{"formula": "B8HfNb3", "sg": "P6/mmm", "xc": "PBEsol", "remark": "doubtful", "E_mix (ref. HfB2 and NbB2, both P6/mmm) [meV/atom]": 2.208}